Calculated properties

Task: estimate the r2SCAN+rVV10 result for barium ruthenium antimonide (BaRuSb₂) in #63.
Answer: energy above hull (E_hull) 86 meV per atom, cohesive energy per atom 4.27 eV/atom, total DOS at the Fermi energy 0.58 per eV per atom, bare electronic specific heat coefficient γ 5.44 mJ/(mol K²), mass per unit volume 7.39 g cm⁻³ and formation energy E_f calculated with spin–orbit coupling (SOC) -0.639 eV/atom